First-principles data

intermetallic Rh2Cu7 [Fmmm, orthorhombic] | GGA-PBEsol | unit cell volume 428.4 Å³ | number of formula units Z 4